DFT results

trigonal PtS₂(0001)/orthorhombic MoO₃(100)
functional: r2SCAN+rVV10 with HSE06 band edges
barrier height for holes going from PtS₂ to MoO₃: 2.79 eV
barrier height for electrons going from MoO₃ to PtS₂: 0.788 eV